| crystal | space group | system | experimental value | method | remark | result |
|---|---|---|---|---|---|---|
| cubic Laves phase LuAl₂ | Fd3̄m | - | - | BLYP | - | volume 19.9 Å³ per atom |
| K2Cd(CO3)2 | R-3m | - | - | DFT (r2SCAN) | - | F_vib(50 K) 88 meV per atom; F_vib(100 K) 86 meV per atom; F_vib(200 K) 73 meV per atom; F_vib(298 K) 53 meV per atom; F_vib(600 K) -40 meV per atom; F_vib(1000 K) -215 meV per atom |
| Mn1 Se1 | P4/nmm | - | - | r2SCAN+rVV10 | - | C11 57.8 GPa; C12 25.6 GPa; C13 17.9 GPa; C33 19.7 GPa; C44 15.2 GPa; C66 33.5 GPa |
| C1 Fe6 Zn2 | P4/mmm | - | - | DFT (r2SCAN) | - | elastic shear modulus 45 GPa |
| Gd1 Ir1 Os1 Si2 | I4̄m2 | 193Ir Mössbauer spectrum | - | DFT (r2SCAN) | - | Ir IS vs. Ir metal 0.02 mm/s |
| BaSr3Ca2 | P4/mmm | - | - | DFT (r2SCAN) | - | electric field gradient asymmetry η at the barium nucleus 0.00; electric field gradient asymmetry η at the calcium nucleus 0.00 |
| Ba1 F6 Mo1 Rb1 | P3̄1c | - | - | r2SCAN+U | - | volume 19.0 Å³ per atom |
| B5 Co1 O10 Yb1 | P2₁/c | - | B5 Co1 O10 Yb1 (monoclinic, P21/m): density = 4.88 g/cm³ (calculated from X-ray cell, X-ray diffraction) | r2SCAN+U | - | distance to the convex hull 2 meV per atom; mass density 4.92 g/cm3; spin-orbit-corrected formation energy per atom -2.692 eV atom⁻¹ |
| O8 Sr1 Te3 | P4₂/m | F_O defect, Wyckoff 8k, (x, y, z) = (0.19, 0.59, 0.19), lowest defect E_f over the allowed chemical potential range | - | r2SCAN with HSE06 band edges | - | midgap formation energy 0.55 eV |
| LaTlI | P-3m1 | sheet, 1 layer | - | SevenNet-0+D3(BJ) (machine-learned potential) | - | cleaving energy 0.25 J m-2 |
| Ca1 O8 Ti4 | R3̄m | neutral V_Ti defect (site 1 of 2), 26-atom supercell | - | DFT (r2SCAN) | - | near-Fermi-level density of states (DOS, window half-width ≈ 0.4 eV) 0.540 states/eV per atom |
| Au3 Ca2 | P4/mbm | - | - | DFT (r2SCAN) | - | real part of the dielectric function at 633 nm -11; optical dielectric constant (imaginary part, 633 nm) 12 |
| TaTe5 | Cmcm | - | - | DFT (r2SCAN) | - | ratio of the two largest principal plasma energies (smaller/larger) 0.81; integrated solar absorptance A_sol of an optically flat surface 47 %; daylight transmittance at a film thickness of 10 nm 31 %; negative of the ratio of the real to the imaginary part of the permittivity at 633 nm 0.00; spectral reflectance at 633 nm 52 %; 633 nm reflectivity contrast between light polarizations 30 points |
| Br2 Cl1 Fr1 Hg1 | P4/mmm | - | - | r2SCAN+rVV10 | - | nearest-neighbour Hg–Cl distance 2.67 angstrom; nearest-neighbour Hg–Br distance 2.78 angstrom; nearest-neighbour Fr–Br distance 3.85 angstrom |
| S3 Tm2 | P2₁/m | - | - | DFT (r2SCAN) | - | Tm 5d orbital occupancy per atom 1.8; S 3p orbital occupancy per atom 4.7; occupied S 3p band centre relative to the VBM -2.32 eV |
| Pr2Be2GeO7 | P-421m | (101) surface, ending in Pr over 2 O | - | DFT (r2SCAN) | 4f levels left out | occupied surface-state level above the bulk VBM 0.54 eV; lowest empty surface level below the bottom of the conduction band 0.18 eV; tensile surface stress τ averaged over in-plane directions -0.3 N/m |
| Mg4AuGe | P4/mmm | - | - | DFT (r2SCAN) | - | ρλ figure of merit along the worst transport axis 16.1 ×10⁻¹⁶ Ω m² |
| Cu1 Ni1 Sr1 Zn1 | R3m | - | - | DFT (r2SCAN) | - | volume 19.9 Å³ per atom |
| Cs1 Ni1 Te1 | Pnma | - | - | DFT (r2SCAN) | - | bulk modulus 21 GPa |
| Br6 K1 Mg1 Ti1 | Cc | - | - | r2SCAN+U+rVV10 shifted to the HSE06 gap | - | computed energy difference ΔE (absorption onset minus band gap) 1.12 eV; photon energy hν at the 10 per micron onset of direct absorption 3.96 eV; linear absorption coefficient (direct transitions, 589 nm) 0.00 per μm; ideal solar cell efficiency η (thickness L = 0.5 μm, direct absorption) 2.7 % |
| CrVO4-type VPO4 | Cmcm | - | - | r2SCAN+U | without LO-TO splitting | highest optical phonon frequency at Γ 1138 cm-1 |
| B6 Ba2 O12 Sr1 | R3̄c | electrons | - | r2SCAN + spin-orbit coupling | - | Seebeck coefficient at 300 K and a carrier concentration of 1e+18 cm⁻³ -423 μV/K; Seebeck coefficient at 300 K and a carrier concentration of 1e+19 cm⁻³ -231 μV/K; Seebeck coefficient at 300 K and a carrier concentration of 1e+20 cm⁻³ -79 μV/K |
| Sc5 Sn3 | I4/mcm | - | - | DFT (r2SCAN) | - | density of states at the Fermi level with spin-orbit coupling 0.49 per eV per atom |
| Zn2GaTaN4 | Pmn21 | - | - | DFT (r2SCAN) | - | specific heat at constant volume at 298 K 0.339 J g⁻¹ K⁻¹ |